We ran r2SCAN+U+rVV10 on FrTiBr3 in C2/m and found that its CBM effective mass is 26.00 m₀.
We ran r2SCAN on Ba5Nb5O14 in #10 and found that its elastic stiffness C46 is 4.6 GPa.